DFT results

MgGeF6 (Fm-3m) | r2SCAN | crystallographic density Dx: 3.28 g/cm³ | formation energy with respect to competing phases: 14 meV/atom | cohesive energy: 4.48 eV/atom
Ga4SnTeSe3 (Pa-3) | r2SCAN+rVV10 | crystallographic density Dx: 5.29 g/cm³ | formation energy with respect to competing phases: 64 meV/atom | cohesive energy: 3.39 eV/atom
LiSr2NCl2 (P-3m1) | r2SCAN | crystallographic density Dx: 3.49 g/cm³ | formation energy with respect to competing phases: 9 meV/atom | cohesive energy: 3.89 eV/atom
CsMnTcF6 (cesium manganese technetium fluoride) (Imma) | r2SCAN | crystallographic density Dx: 4.36 g/cm³ | formation energy with respect to competing phases: 102 meV/atom | cohesive energy: 4.37 eV/atom